Calculations on HfNb2Sn (P21/m) with PBEsol+DMFT yield an electronic heat capacity coefficient γ of 8.948 mJ/(mol K²).
With PBEsol+DMFT, we obtain for SnMo2C (R3m) an electronic heat capacity coefficient γ of 6.788 mJ/(mol K²).
With PBEsol+DMFT, we obtain for InNb2O6 (C2/m) (under 16 GPa) an electronic heat capacity coefficient γ of 20.646 mJ/(mol K²).
Calculations on FeSc6Se2 (P-62m) with PBEsol+DMFT yield an electronic heat capacity coefficient γ of 22.014 mJ/(mol K²).
Calculations on titanium monoaluminide (TiAl) (P4/mmm) (in the unit cell of MnAl) with PBEsol+DMFT yield an electronic heat capacity coefficient γ of 5.054 mJ/(mol K²).
With PBEsol+DMFT, we obtain for MoTa2ZrGe2 (Fmm2) an electronic heat capacity coefficient γ of 8.766 mJ/(mol K²).
Calculations on Pd3NbMg2 (P4/mmm) with PBEsol+DMFT yield an electronic heat capacity coefficient γ of 5.538 mJ/(mol K²).
Calculations on the CrW(001) surface (P4/nmm) (6.0 Å thick film) with PBEsol+DMFT yield an electronic heat capacity coefficient γ of 7.986 mJ/(mol K²).
With PBEsol+DMFT, we obtain for Ni4PdCo3 (C2/m) an electronic heat capacity coefficient γ of 182.24 mJ/(mol K²).
Calculations on Ni7Au (Fm-3m) with PBEsol+DMFT yield an electronic heat capacity coefficient γ of 182.48 mJ/(mol K²).
With PBEsol+DMFT, we obtain for Al6PtCo (R3m) (in the unit cell of CoNiAl6) an electronic heat capacity coefficient γ of 14.680 mJ/(mol K²).
With PBEsol+DMFT, we obtain for Pt2Mo (C2/m) an electronic heat capacity coefficient γ of 4.728 mJ/(mol K²).
With PBEsol+DMFT, we obtain for Ti5Se4 (I4/m) an electronic heat capacity coefficient γ of 22.644 mJ/(mol K²).
Calculations on titanium(II) oxide (TiO) (P-62m) ((10-10) in-plane biaxial strain of -1.6%) with PBEsol+DMFT yield an electronic heat capacity coefficient γ of 0.542 mJ/(mol K²).
Calculations on Bi2NiCoIn2 (R3m) (in the unit cell of In2CoNiSb2) with PBEsol+DMFT yield an electronic heat capacity coefficient γ of 7.542 mJ/(mol K²).
Calculations on the (110) surface of IrRhZnAl (F-43m) (8.4 Å film) with PBEsol+DMFT yield an electronic heat capacity coefficient γ of 5.148 mJ/(mol K²).